According to GGA-PBE, TiVNbCo9 in P4mm has a cell volume V (Z = 1) of 136.7 Å³ and a volume per atom of 11.39 Å³.
At the r2SCAN+D3(BJ) level, Kr in Fm-3m shows a cell volume V of 185.3 Å³, a number of atoms in the cell of 4 and a volume per atom of 46.32 Å³.